First-principles data

According to r2SCAN meta-GGA, ScAuGa (Pnma) has an imaginary part of the dielectric constant due to interband transitions at 0.5 eV of 31, an imaginary part of the dielectric constant due to interband transitions at 0.75 eV of 33, an imaginary part of the dielectric constant due to interband transitions at 1 eV of 30, an imaginary part of the dielectric constant due to interband transitions at 1.25 eV of 18, an imaginary part of the dielectric constant due to interband transitions at 1.5 eV of 18 and an imaginary part of the dielectric constant due to interband transitions at 2 eV of 16. At the r2SCAN meta-GGA level, Ti2P (Pnma) shows a density of states at the Fermi energy of 0.80 per eV per atom. At the r2SCAN meta-GGA level, BaAgZnIn₂ (Imm2) shows a lightness in the CIE L*a*b* color space of 82, an a* of 0.00, a b* (CIELAB color) of 4 and a chroma C* of 4. At the HSE06 hybrid DFT level, Cd5Be3S7Te (Cm) (-2% uniaxial strain along [010]) shows a mean atomic volume of 21.5 Å³/atom. According to HSE06+D3, Ag₂PdO₂ (Immm) has a theoretical electronic band gap of 1.11 eV. At the r2SCAN+rVV10 level, Sc₂HfTe₄ (C2/m) shows an orbital-resolved DOS at E_F for Sc 3d (eV⁻¹ per Sc atom) of 0.41, an orbital-resolved DOS at E_F for Hf 5d (eV⁻¹ per Hf atom) of 0.51, an orbital-resolved DOS at E_F for Te 5s (eV⁻¹ per Te atom) of 0.001 and an orbital-resolved DOS at E_F for Te 5p (eV⁻¹ per Te atom) of 0.042. At the r2SCAN meta-GGA level, La₃Pt₂AuIn₃ (P-62m) shows an ε′(633 nm) of -5.8 and an imaginary part of the dielectric function at 633 nm of 18. At the HSE06 hybrid DFT level, a carbon-for-oxygen substitution in amorphous zinc-tin-oxygen (20 at.% Zn, 20 at.% Sn and 60 at.% O) (mean over sites) (remark: this method missed its lab check; a learned potential made the glass; only 3 of 6 sites gave a value) shows an ε_vert(-1→0) − E_VBM of 0.79 eV and an unrelaxed charge transition level, energy below E_CBM, -1 → 0 in the -1 geometry of 1.71 eV. According to r2SCAN+rVV10, RbGdZnSe₃ (Cmcm) has an E_above_hull of 0.0 meV atom⁻¹, a cohesive energy (E_coh) of 4.10 eV per atom and a calculated density of 5.31 g/cm³. At the r2SCAN meta-GGA level, LaMg₂ (P6₃/mmc) shows an unscreened free-electron (Drude) plasma energy of 2.47 eV, a lowest principal unscreened plasma frequency of 2.25 eV, an energy of the lowest-lying plasmon of 10.63 eV, a −ε_1/ε_2 at 633 nm of 0.74, a fraction of incident sunlight absorbed by an opaque specimen of 32 % and a luminous transmittance of a 10 nm thick film of 31 %. At the r2SCAN+rVV10 with HSE06 band edges level, Mo0.25W0.75S2 on HgI2 (remark: this method failed a lab check: barrier for holes) shows a valence band discontinuity ΔE_v (positive if higher in HgI₂) of -0.481 eV. According to r2SCAN+rVV10 with HSE06 band edges, a tin-for-antimony substitution in wurtzite AlSb (P6₃mc) (in the growth that favours it most) has a formation energy with the Fermi level at midgap of 0.36 eV. According to r2SCAN+U, at the ground state's structure, Y₂Be₂SiO₇ (P2₁) has an estimated depth of the Ce³⁺ 5d level below the conduction band edge of 1.10 eV. According to r2SCAN+U shifted to the HSE06 gap, LiLa₂Fe₂Po₂O₁₂ (P3) has a refractive index for 589 nm light polarised normal to the c axis of 2.36 and a c-axis refractive index at 589 nm of 2.21. At the r2SCAN meta-GGA level, Mg₄AuIn₃ (P4/mmm) shows an ε′(633 nm) of -30 and an imaginary part of the dielectric function at 633 nm of 17. At the r2SCAN meta-GGA level, CaPd₄As₂ (P4₂/mnm) shows a width of the photon-energy range with hyperbolic dispersion of 0.00 eV and a mean interband ε″ (800–2500 nm) of 48.